{"formula": "ordered MgIn0.2Al1.8Te4", "sg": "No. 82", "xc": "r2SCAN+rVV10", "unit cell volume (70 atoms) [Å³]": 2272, "volume per atom [Å³]": 32.46}
{"formula": "InKTe2", "sg": "No. 140", "xc": "r2SCAN+rVV10", "cell volume V (Z = 4) [Å³]": 544.8}
{"formula": "Br3ITa", "sg": "No. 12", "xc": "HSE06+D3", "unit cell volume (20 atoms) [Å³]": 589.6}
{"formula": "CaMg2P2", "sg": "I4/mmm", "xc": "HSE06", "volume of the conventional unit cell (Z = 2) [Å³]": 213.4}
{"formula": "Cs2NaCrF6", "sg": "Fm-3m", "xc": "PBEsol", "volume of the conventional unit cell [Å³]": 646.1, "number of formula units Z": 4, "volume per atom [Å³]": 16.15}
{"formula": "Ag9Cu", "sg": "Pmmm", "xc": "PBEsol", "volume of the unit cell (10 atoms) [Å³]": 161.7}
{"formula": "Ge2Pd2Y", "sg": "No. 139", "xc": "PBEsol", "unit-cell volume [Å³]": 178.1, "number of formula units Z": 2, "volume per atom [Å³]": 17.81}
{"formula": "GeNiPtSi", "sg": "No. 26", "xc": "LDA", "volume of the conventional unit cell [Å³]": 110.6, "number of formula units Z": 2}
{"formula": "C2NbTi", "sg": "No. 166", "xc": "r2SCAN", "unit-cell volume (hexagonal axes) [Å³]": 257.3, "number of formula units Z": 6}
{"formula": "C5H13Cl3N2Cd", "sg": "No. 4", "xc": "r2SCAN+D3(BJ)", "cell volume V [Å³]": 541.9, "number of atoms in the cell": 48}
{"formula": "MgRuIn", "sg": "Cmcm", "xc": "r2SCAN", "conventional cell volume [Å³]": 210.5, "number of formula units Z": 4}
{"formula": "Dy2S3", "sg": "Pnma", "xc": "r2SCAN", "unit cell volume (Z = 4) [Å³]": 429.2}